Task: estimate the r2SCAN+rVV10 with HSE06 band edges result for the cubic MgO(100)/tetragonal AgLaOS(001) heterojunction, lattice match 2.
Answer: VBO (MgO − AgLaOS) -2.46 eV and CBO (MgO − AgLaOS) 1.84 eV

Task: estimate the r²SCAN result for Ag2RhY3 (Cmmm).
Answer: mean Bader basin volume V_Bader of Y 16.2 Å^3, mean Bader basin volume V_Bader of Rh 29.2 Å^3 and mean Bader basin volume V_Bader of Ag 28.5 Å^3

Task: estimate the PBEsol result for NbVMo2 (Fm-3m).
Answer: lowest zone-center optical phonon frequency (negative if imaginary) 206.8 cm^-1, electron-phonon coupling constant λ 0.307 and 300 K electron mean free path 12.34 nm

Q: What does HSE06 give for In2CaGeO6 (R-3)?
A: The calculated band gap Eg is 4.01 eV.

Task: estimate the vdW-DF-C09 result for Ca3SeC3 (Cmmm).
Answer: formation enthalpy -0.60 eV/atom

Q: What does PBEsol+DMFT give for W2TiN3 (R32)?
A: The largest paramagnetic-state d-shell local moment at long times is 0.047 μB, the largest instantaneous d-electron local moment is 1.442 μB and the mass enhancement factor is 1.034.

Task: estimate the PET-OMat-S (machine-learned potential) result for TaHf3C4 (Pmmm).
Answer: cell volume per atom 12.2 Å^3/atom

Task: estimate the r2SCAN with HSE06 band edges result for a Re3Ti gate on amorphous ZrO2 (remark: a learned potential made the glass; doubtful).
Answer: φBp 3.88 eV

Task: estimate the OFR2 result for CO2 (R-3m).
Answer: reciprocal of the direction-averaged inverse hole effective mass 3.414 mₑ

Task: estimate the r2SCAN with HSE06 band edges result for Sr on Ag's site in beta-AgVO3 (Cm) (site 2a at 0.3 0 0.91, in equilibrium with the phases into which the crystal would decompose) (remark: further charges may be stable).
Answer: formation energy (charge +1, Fermi level at VBM) -0.63 eV and formation energy (charge 0, Fermi level at VBM) 1.82 eV

Task: estimate the r²SCAN result for Al2GeO6H2 (C2/c).
Answer: high-frequency dielectric constant 2.95, lattice contribution to the permittivity ε_latt 4.68, index of refraction (n) 1.72, optical birefringence 0.031, reflectivity below the band gap 0.070 and electronic contribution to the polarizability 9.22 Å³ per formula unit

Q: What does r²SCAN give for amorphous Zr75Ti18Si7 (remark: a learned potential made the glass; some cells are partly ordered)?
A: The harmonic phonon specific heat at 100 K is 0.216 J/g·K, the harmonic phonon specific heat at 150 K is 0.262 J/g·K, the harmonic phonon specific heat at 200 K is 0.283 J/g·K, the harmonic phonon specific heat at 250 K is 0.294 J/g·K, the harmonic phonon specific heat at 300 K is 0.300 J/g·K and the harmonic phonon specific heat at 400 K is 0.307 J/g·K.